First-principles data

Q: What does r²SCAN give for cobalt dissolved at low concentration in MgNi3B2 [P6422] (remark: it replaces Ni)?
A: The dissolution enthalpy under solute-saturated conditions is -0.05 eV and the volume change of the host lattice is -0.4 Å³ per solute atom.

Q: What does r²SCAN give for Ba3MgSi2O8 [P-3]?
A: The energy above the convex hull is 3 meV/atom, the cohesive energy per atom is 6.07 eV/atom and the density ρ is 5.18 g/cm³.